Computed values

| crystal | symmetry | case | functional | remark | result |
|---|---|---|---|---|---|
| stannite Cu2ZnGeSe4 | I-42m | Zn on Cu's site | r2SCAN with HSE06 band edges | - | donor level (+1/0) above Ev 0.80 eV; donor level (+1/0) below Ec 0.01 eV |
| WMoSe3S | P-6m2 | - | r2SCAN and r2SCAN+rVV10 | signs depend on the cell's orientation | electronic contribution to the Pockels coefficient r22 0.33 pm/V |